crystal  space group  functional  result
Li2MgSi  F-43m  r2SCAN  unit cell volume 254.9 Å³; number of atoms in the cell 16
Zr₄PtGa  I422  LDA  cell volume V 229.7 Å³; number of atoms in the cell 12